Simulation summary

| Compound | Symmetry | Case | Theory | Energy relative to the unstrained cell [meV/atom] | Mean in-plane stress, positive in tension [GPa] |
|---|---|---|---|---|---|
| InGa3As4 | Pmm2 | +0.5% biaxial strain in the (010) plane | r²SCAN+D4 | 0.553 | 0.738 |
| trigonal CoFe2 | P-3m1 | ε_biax = -1.5% in the (0001) plane | EAM (force field) | 6.528 | -6.213 |